Simulation summary

r2SCAN meta-GGA run on Sr4YZn5 in P4/mmm finished: unscreened Drude ħω_p = 4.23 eV, lowest bare plasma energy over all polarisations = 3.37 eV, energy of the lowest-lying plasmon = 10.83 eV, plasmonic FOM (−Re ε/Im ε) at 633 nm = 0.46, α_s (opaque sample) = 35 %, luminous transmittance of a 10 nm thick film = 37 %
r2SCAN meta-GGA run on tetragonal Sc3As2 in P4/m, no. 83 finished: log-log slope of magnetic moment versus volume = 1.29, incompressibility K = 84.0 GPa
r²SCAN with HSE06 band edges run on ZrO2 in Pca21, Li on Zr's site (remark: further charges may be stable) finished: E(1+/0) - E_VBM = 0.95 eV, E_CBM - E(1+/0) = 4.54 eV, E(0/1-) - E_VBM = 1.12 eV, E_CBM - E(0/1-) = 4.37 eV, E(1-/3-) - E_VBM = 1.61 eV, E_CBM - E(1-/3-) = 3.89 eV
r2SCAN meta-GGA run on tetragonal Ag5Ga4 in I4/mmm, no. 139 finished: ΔE_f = 0.09 eV atom⁻¹
r²SCAN+rVV10 run on C28H46Mn in P-1 finished: electron effective mass for density of states calculations = 14 m_e, effective density of states at the conduction band edge at room temperature = 1.3e+21 cm^-3, energy distance to the next-lowest conduction band with the same spin orientation = 1.78 eV, E_CBM(opposite spin) − E_CBM = 1.28 eV, m_h* (DOS) = 12 m_e, effective density of states in the valence band at room temperature = 1.1e+21 cm^-3
r²SCAN+SOC run on trigonal SrIr2As2 in P3_221, no. 154 finished: valence-band spin splitting Δ_v = 81 meV, magnitude of the conduction-band spin splitting = 130 meV
r²SCAN+U+rVV10 run on trigonal CsPbCrCl6 in P312, no. 149 finished: paramagnetic Curie temperature θ_p = -4.7 K
r²SCAN+SOC run on monoclinic Zn4(P2S6)3 in C2/m, no. 12 finished: intrinsic Seebeck coefficient along the direction of highest electrical conductivity at 900 K = 789 uV/K, thermoelectric power of the undoped crystal along its second-best conducting axis at 900 K = -767 uV/K, intrinsic S at T = 900 K along the principal axis with the smallest σ = 606 uV/K